Computed values

## In2Ni3 [P-3m1]
DFT-r2SCAN results
unit-cell volume (Z = 1): 77.43 Å³

## Al4As3P [Amm2]
GFN1-xTB (tight binding) results
unit-cell volume: 344.6 Å³
number of formula units Z: 2
volume per atom: 21.54 Å³

## BeZn2STe2 [P63mc]
PET-OMat-S+D3(BJ) (machine-learned potential) results
unit-cell volume (Z = 2): 277.0 Å³

## α-PbO [P4/nmm]
rev-vdW-DF2 results
unit-cell volume (4 atoms): 81.94 Å³

## Na4Te3 [I-43d]
r2SCAN+rVV10 results
unit-cell volume: 808.9 Å³
number of formula units Z: 4
volume per atom: 28.89 Å³

## Sm3Sc(HO2)(SeO4)4(OH)3·4H2O [P1]
r2SCAN+rVV10 results
unit-cell volume: 487.8 Å³
number of atoms in the cell: 45
volume per atom: 10.84 Å³

## CoF7Mo [P-1]
r2SCAN+U+rVV10 results
unit-cell volume: 698.8 Å³
number of atoms in the cell: 54

## CuAu-ordered Ga2AsSb [P-4m2]
PET-OMat-S (machine-learned potential) results
unit-cell volume: 107.5 Å³
number of formula units Z: 1
volume per atom: 26.86 Å³

## Cl3La3Zn [I4132]
r2SCAN+rVV10 results
unit-cell volume: 1670 Å³
number of formula units Z: 8

## Al4FeO8Zn [F-43m]
r2SCAN+U results
unit-cell volume (Z = 4): 534.8 Å³

## ThSi2-type yttrium disilicide
DFT-r2SCAN results
unit-cell volume: 230.3 Å³
number of atoms in the cell: 12

## PV3 [I-4]
DFT-r2SCAN results
unit-cell volume: 407.4 Å³
number of atoms in the cell: 32

## AgLi2Mg [F-43m]
DFT-r2SCAN results
unit-cell volume (16 atoms): 280.8 Å³

## CrNiO7Se [P21]
r2SCAN+U results
unit-cell volume: 295.4 Å³
number of formula units Z: 2

## AsCoNi [F-43m]
MS-B86bl results
unit-cell volume (Z = 4): 154.2 Å³

## gallium monoxide [Imm2]
r2SCAN+rVV10 results
unit-cell volume: 120.5 Å³
number of formula units Z: 4